La2MgSnO6 (space group R-3); DFT (r2SCAN) (remark: has imaginary modes); most negative phonon frequency: -30 cm⁻¹; frequency of the highest phonon mode: 686 cm⁻¹
monoclinic tin vanadium fluoride (SnVF4) (space group C2/c); r2SCAN+U (remark: has imaginary modes); most negative phonon frequency: -68 cm⁻¹; frequency of the highest phonon mode: 487 cm⁻¹; highest longitudinal-optic mode frequency at the Brillouin zone centre: 487 cm⁻¹
cubic AsCu3F12 (space group Im-3m); DFT (r2SCAN) (remark: has imaginary modes); most negative phonon frequency: -84 cm⁻¹
monoclinic strontium zirconium vanadium oxide (Sr3ZrV2O9) (space group C2); r2SCAN+U (remark: has imaginary modes); most negative phonon frequency: -91 cm⁻¹; frequency of the highest phonon mode: 844 cm⁻¹
monoclinic IK3O6Rb2 (space group C2/m); DFT (r2SCAN) (remark: has imaginary modes); most negative phonon frequency: -46 cm⁻¹; frequency of the highest phonon mode: 645 cm⁻¹; highest longitudinal-optic mode frequency at the Brillouin zone centre: 645 cm⁻¹
rhombohedral AgBiO8S2 (space group R-3); DFT (r2SCAN) (remark: has imaginary modes); most negative phonon frequency: -59 cm⁻¹; frequency of the highest phonon mode: 1279 cm⁻¹; highest longitudinal-optic mode frequency at the Brillouin zone centre: 1279 cm⁻¹
cubic cesium ytterbium bromide (CsYbBr3) (space group Pm-3m); r2SCAN+rVV10 (remark: has imaginary modes); most negative phonon frequency: -21 cm⁻¹; frequency of the highest phonon mode: 189 cm⁻¹; highest longitudinal-optic mode frequency at the Brillouin zone centre: 189 cm⁻¹
hexagonal InNi2; DFT (r2SCAN) (remark: has imaginary modes); most negative phonon frequency: -72 cm⁻¹; frequency of the highest phonon mode: 269 cm⁻¹
triclinic BaO12Sc2Se4 (space group P-1); DFT (r2SCAN) (remark: has imaginary modes); most negative phonon frequency: -16 cm⁻¹; frequency of the highest phonon mode: 894 cm⁻¹
tetragonal barium bismuth fluoride (BaBiF6) (space group P42/mcm); DFT (r2SCAN) (remark: has imaginary modes); most negative phonon frequency: -36 cm⁻¹
monoclinic NiO8S2Sn (space group C2/m); r2SCAN+U (remark: has imaginary modes); most negative phonon frequency: -73 cm⁻¹; frequency of the highest phonon mode: 1267 cm⁻¹; highest longitudinal-optic mode frequency at the Brillouin zone centre: 1267 cm⁻¹
monoclinic O2Se (space group Cc); r2SCAN+rVV10 (remark: has imaginary modes); most negative phonon frequency: -33 cm⁻¹; frequency of the highest phonon mode: 974 cm⁻¹; highest longitudinal-optic mode frequency at the Brillouin zone centre: 973 cm⁻¹
orthorhombic silver cobalt scandium fluoride (Ag2CoScF7) (space group Imma); r2SCAN+U (remark: has imaginary modes); most negative phonon frequency: -32 cm⁻¹; frequency of the highest phonon mode: 591 cm⁻¹; highest longitudinal-optic mode frequency at the Brillouin zone centre: 582 cm⁻¹
monoclinic barium silver niobium oxide (Ba3AgNb2O9) (space group C2/m); DFT (r2SCAN) (remark: has imaginary modes); most negative phonon frequency: -40 cm⁻¹; frequency of the highest phonon mode: 810 cm⁻¹; highest longitudinal-optic mode frequency at the Brillouin zone centre: 809 cm⁻¹
Bi3AlO6 (space group Cmc21); DFT (r2SCAN) (remark: has imaginary modes); most negative phonon frequency: -121 cm⁻¹; frequency of the highest phonon mode: 796 cm⁻¹; highest longitudinal-optic mode frequency at the Brillouin zone centre: 796 cm⁻¹
monoclinic chromium oxide (Cr3O8) (space group C2/m); r2SCAN+U+rVV10 (remark: has imaginary modes); most negative phonon frequency: -24 cm⁻¹; frequency of the highest phonon mode: 1085 cm⁻¹; highest longitudinal-optic mode frequency at the Brillouin zone centre: 1082 cm⁻¹
trigonal calcium tantalum oxide (CaTa2O6) (space group P-31m); DFT (r2SCAN) (remark: has imaginary modes); most negative phonon frequency: -30 cm⁻¹; frequency of the highest phonon mode: 761 cm⁻¹
orthorhombic rubidium sodium titanium fluoride (Rb2NaTiF6) (space group Immm); r2SCAN+U (remark: has imaginary modes); most negative phonon frequency: -15 cm⁻¹; frequency of the highest phonon mode: 578 cm⁻¹; highest longitudinal-optic mode frequency at the Brillouin zone centre: 578 cm⁻¹
langasite-type Ga5GeLa3O14; DFT (r2SCAN) (remark: has imaginary modes); most negative phonon frequency: -27 cm⁻¹; frequency of the highest phonon mode: 772 cm⁻¹
rhombohedral zinc molybdenum oxide (ZnMoO2) (space group R-3m); r2SCAN+U (remark: has imaginary modes); most negative phonon frequency: -153 cm⁻¹
Ba2NdSbO6 (space group Fm-3m); DFT (r2SCAN) (remark: has imaginary modes); most negative phonon frequency: -96 cm⁻¹; frequency of the highest phonon mode: 764 cm⁻¹
MgNb2O4 (space group Pbcm); DFT (r2SCAN) (remark: has imaginary modes); most negative phonon frequency: -18 cm⁻¹; frequency of the highest phonon mode: 728 cm⁻¹
orthorhombic bismuth niobium oxide (BiNbO4) (space group Cmc21); DFT (r2SCAN) (remark: has imaginary modes); most negative phonon frequency: -117 cm⁻¹; frequency of the highest phonon mode: 939 cm⁻¹; highest longitudinal-optic mode frequency at the Brillouin zone centre: 939 cm⁻¹
orthorhombic GeIn4S3 (space group Pmmn); r2SCAN+rVV10 (remark: has imaginary modes); most negative phonon frequency: -16 cm⁻¹; frequency of the highest phonon mode: 280 cm⁻¹
orthorhombic aluminum tin oxide (Al2SnO5) (space group Cmcm); DFT (r2SCAN) (remark: has imaginary modes); most negative phonon frequency: -29 cm⁻¹; frequency of the highest phonon mode: 917 cm⁻¹; highest longitudinal-optic mode frequency at the Brillouin zone centre: 917 cm⁻¹
NdN (space group Fm-3m); DFT (r2SCAN) (remark: has imaginary modes); most negative phonon frequency: -122 cm⁻¹
mullite-type Bi2Ga4O9; DFT (r2SCAN) (remark: has imaginary modes); most negative phonon frequency: -38 cm⁻¹; frequency of the highest phonon mode: 877 cm⁻¹; highest longitudinal-optic mode frequency at the Brillouin zone centre: 877 cm⁻¹
trigonal barium strontium zinc fluoride (BaSrZnF6) (space group P-31c); DFT (r2SCAN) (remark: has imaginary modes); most negative phonon frequency: -36 cm⁻¹; frequency of the highest phonon mode: 423 cm⁻¹
monoclinic strontium tin fluoride (SrSn2F6) (space group C2/c); DFT (r2SCAN) (remark: has imaginary modes); most negative phonon frequency: -52 cm⁻¹; frequency of the highest phonon mode: 501 cm⁻¹; highest longitudinal-optic mode frequency at the Brillouin zone centre: 499 cm⁻¹